r²SCAN+rVV10 run on Al1 P2 Rb1 S7 (space group C2, monoclinic) finished: G-modulus = 14.7 GPa, Young's modulus of elasticity = 36.8 GPa, Poisson's coefficient ν = 0.25, theoretical density = 2.53 g/cm3, bulk modulus −V(∂P/∂V) = 21.7 GPa, universal anisotropy factor A_U = 3.0
r2SCAN meta-GGA run on B2 Fe2 Re1 Y1 (space group R-3m, rhombohedral) finished: G-modulus = 88.4 GPa, Young's modulus of elasticity = 225 GPa
r2SCAN meta-GGA run on Ca1 Nb2 O4 (space group Pbcm, orthorhombic) finished: G-modulus = 88 GPa, Young's modulus of elasticity = 224 GPa
r2SCAN meta-GGA run on Al1 Nb4 Ti4 (space group Fmmm, orthorhombic) finished: G-modulus = 28.8 GPa, Young's modulus of elasticity = 80.2 GPa, Poisson's coefficient ν = 0.39, theoretical density = 6.19 g/cm3, bulk modulus −V(∂P/∂V) = 126 GPa, universal anisotropy factor A_U = 1.0
r2SCAN meta-GGA run on Cr3 Si3 V2 (space group Ibam, orthorhombic) finished: G-modulus = 115 GPa, Young's modulus of elasticity = 262 GPa, Poisson's coefficient ν = 0.14, theoretical density = 5.59 g/cm3, bulk modulus −V(∂P/∂V) = 121 GPa, universal anisotropy factor A_U = 0.12
r2SCAN meta-GGA run on La4Cu3Ag (space group Pmm2) finished: G-modulus = 10.3 GPa, Young's modulus of elasticity = 28.9 GPa, Poisson's coefficient ν = 0.40, theoretical density = 6.83 g/cm3, bulk modulus −V(∂P/∂V) = 48.7 GPa, universal anisotropy factor A_U = 1.3
r²SCAN+rVV10 run on Bi1 Ca3 P1 (space group P4/mbm, tetragonal) finished: G-modulus = 27.2 GPa, Young's modulus of elasticity = 67.1 GPa, Poisson's coefficient ν = 0.23, theoretical density = 3.87 g/cm3, bulk modulus −V(∂P/∂V) = 41.4 GPa, universal anisotropy factor A_U = 0.43
r2SCAN meta-GGA run on Ba3 Ga2 Pd2 (space group Immm, orthorhombic) finished: G-modulus = 8.0 GPa, Young's modulus of elasticity = 22.2 GPa, Poisson's coefficient ν = 0.39, theoretical density = 6.04 g/cm3, bulk modulus −V(∂P/∂V) = 32.3 GPa, universal anisotropy factor A_U = 2.1